{"formula": "NaRhGeO4", "sg": "Imma", "xc": "DFT-r2SCAN", "calculated least direct gap [eV]": 2.14}
{"formula": "C2H5N5", "sg": "#14", "xc": "DFT-HSE06", "calculated least direct gap [eV]": 5.36, "calculated band gap with spin-orbit coupling [eV]": 5.22}
{"formula": "Na2CuNbS4", "sg": "P-42m", "xc": "DFT-HSE06", "calculated least direct gap [eV]": 3.18, "calculated band gap with spin-orbit coupling [eV]": 3.00}
{"formula": "Cd2Hg2Se3Te", "sg": "#5", "xc": "DFT-HSE06", "calculated least direct gap [eV]": 0.65}
{"formula": "La8Ta6WSiO32", "sg": "P1", "xc": "r2SCANh", "calculated least direct gap [eV]": 4.31, "density [g/cm³]": 7.56, "energy above competing phases [meV/atom]": 37}
{"formula": "LiSbTe3O12", "sg": "P2", "xc": "DFT-HSE06", "calculated least direct gap [eV]": 3.47, "calculated band gap with spin-orbit coupling [eV]": 3.48, "calculated least direct gap with spin-orbit coupling [eV]": 3.48}
{"formula": "AgHg2I", "sg": "#160", "xc": "r2SCAN+rVV10", "calculated least direct gap [eV]": 0.55, "calculated band gap with spin-orbit coupling [eV]": 0.29}
{"formula": "AcF8Sb", "sg": "#11", "xc": "DFT-HSE06", "calculated least direct gap [eV]": 6.18, "calculated band gap with spin-orbit coupling [eV]": 6.07, "calculated least direct gap with spin-orbit coupling [eV]": 6.07}